Simulation summary

Q: What does r2SCAN+rVV10 give for Rb3Ca2CuCl9 (space group C2/m)?
A: The hole effective mass along the b axis is 2.7 m₀ and the hole mass mh at 14 degrees from [10−1] is 26 m₀.

Q: What does r2SCAN give for AgCuAl2Te4 (space group I-42m) (remark: signs depend on the cell's orientation)?
A: The second harmonic generation (SHG) coefficient d14 is -39.5 pm/V.

Q: What does HSE06 give for Fe3Rh4Ir2 (space group C2/m)?
A: The calculated energy gap is 0.00 eV.

Q: What does optB86b-vdW give for Mg2LaZnHg (space group Cmcm)?
A: The average DOS within approximately ±0.4 eV of the Fermi level is 0.747 states/eV per atom.

Experiment gives LiCN (Pnma) a formation enthalpy of -0.418 eV/atom.
Task: estimate the r2SCAN result for LiCN (space group Pnma).
Answer: formation energy -0.33 eV/atom

Task: estimate the HSE06 result for Pt3Ni2Au (space group P4/mmm) (at 7.5 GPa) (remark: doubtful; without LO-TO splitting).
Answer: ω_max(Γ) 266 cm^-1

Q: What does r2SCAN+rVV10 give for Ba3BiBO3 (space group P63/mmc)?
A: The net magnetization is 0.00 μ_B/atom.

Q: What does r2SCAN+rVV10 give for PbGe2Si5 (space group Pmm2) (at 4 GPa)?
A: The average volume per atom is 21.8 A^3/atom.

Q: What does r2SCAN + spin-orbit coupling give for holes in the valence band of GaSnO(BO3) (space group Pnma)?
A: The highest power factor normalised by the relaxation time at 300 K is 6.6 ×10¹⁰ W/(m K² s), the highest power factor normalised by the relaxation time at 600 K is 17 ×10¹⁰ W/(m K² s) and the highest power factor normalised by the relaxation time at 900 K is 27 ×10¹⁰ W/(m K² s).

Task: estimate the r2SCAN result for Ba2AcPaN4 (space group P2/m).
Answer: volume-normalized absorption cross section of a small nanosphere in water (400–700 nm) 6.0 μm²/μm³ and volume-normalized absorption cross section of a small nanosphere in water (700–1350 nm) 2.5 μm²/μm³

Task: estimate the SevenNet-0 (machine-learned potential) result for CsBaCO3F (space group P-6m2).
Answer: lowest zone-center optical phonon frequency (negative if imaginary) 58.47 cm^-1

Task: estimate the HSE06+D3 result for LuNi (space group Pnma).
Answer: average volume per atom 17.7 A^3/atom